Simulation summary

Formula; Symmetry; Case; Theory; Remark; Result
Sc₅SeS₅; C2/m; -; DFT (r2SCAN); metallic, and in good metals electrons carry most of the heat; "carrier thermal conductivity LσT at 300 K calculated with PBEsol 26 W/m-K; ratio of bulk to shear moduli (K/G) 1.53; speed of longitudinal sound waves 6.71 km/s; transverse speed of sound 3.96 km/s; vm 4.39 km/s; ΘD 484 K; amorphous limit of the lattice thermal conductivity 1.1 W/m-K"
ordered NbGe₀.₇₅Sn₀.₂₅; Pm; -; DFT (PBEsol); -; lowest optical phonon frequency at Γ (imaginary shown as negative) -87.27 cm⁻¹
amorphous Si86Mg14 oxide; -; -; r2SCAN+rVV10; "a learned potential made the glass; this method failed its lab check; its conductivities tend to be low"; "κAF(100 K) 0.464 W/m-K; κAF(150 K) 0.647 W/m-K; κAF(200 K) 0.774 W/m-K; κAF(250 K) 0.865 W/m-K; κAF(400 K) 1.03 W/m-K; κAF(500 K) 1.08 W/m-K"
H₄₉C₄₀B₁₁ glass (1.324 g/cc); -; -; r2SCAN+rVV10; "a learned potential made the glass; this method failed its lab check; its conductivities tend to be low"; "κAF(100 K) 0.266 W/m-K; κAF(150 K) 0.366 W/m-K; κAF(200 K) 0.446 W/m-K; κAF(250 K) 0.510 W/m-K; κAF(400 K) 0.642 W/m-K; κAF(500 K) 0.696 W/m-K"
GaZnSr₂N; P2₁/m; -; DFT (r2SCAN); -; bulk modulus B0 43 GPa
SnGe2Te3; Cm; -; rev-vdW-DF2; -; lowest optical phonon frequency at Γ (imaginary shown as negative) 55.77 cm⁻¹
Si8P7N; Cm; -; DFT (r2SCAN); -; volume per atom 19 Å3/atom
AuRbBr₂Cl; I4/mmm; -; r2SCAN+rVV10; -; E_f -1.1 eV atom⁻¹
CuPdCaAs₂; I-4m2; -; DFT (r2SCAN); -; "interband contribution to ε2 at 3 eV 11; interband contribution to ε2 at 5 eV 6.6"
Sr3Pt2Si4; C2/m; -; DFT (r2SCAN); -; ρλ along the worst axis 257 ×10⁻¹⁶ Ω m²
HfCoNiSi2; Cccm; +1.2% biaxial strain in the (001) plane; DFT (r2SCAN); -; "maximum first-shell Ni–neighbour separation r_max 2.261 Å; (001) out-of-plane strain -0.750 %"
PdO2; R-3m; -; HSE06+BSE; -; "optical gap (lowest bright exciton) 3.021 eV; index of refraction at 589 nm (excitons included) 3.355"
ordered Cs₀.₆Na₀.₄I₀.₆Br₀.₄; I4/mmm; -; r2SCAN+rVV10; -; "Vzz at the Na nucleus 0.46 ×10²¹ V/m²; asymmetry parameter of the electric field gradient at Na 0.00; Na quadrupolar coupling constant CQ (absolute value) 1.15 MHz; highest nuclear quadrupole resonance frequency of sodium 0.575 MHz; Vzz at the Br nucleus 0.26 ×10²¹ V/m²; asymmetry parameter of the electric field gradient at Br 0.00"
Cr₂DySi₂; I4/mmm; -; DFT (r2SCAN); -; "elastic constant C11 159 GPa; elastic constant C12 79.1 GPa; elastic constant C13 57.4 GPa; elastic constant C33 223 GPa; elastic constant C44 90.0 GPa; elastic constant C66 75.1 GPa"
AgAuS; P21/m; -; r2SCAN+rVV10; -; "effective hole mass along the ab-plane normal 0.13 m_e; a-axis hole effective mass 0.81 m_e; mh* along b 1.2 m_e"
Al₂ZnFe₅; I4/mmm; -; DFT (r2SCAN); -; "ρλ along the worst axis 10.9 ×10⁻¹⁶ Ω m²; spin polarization of the current 56 %"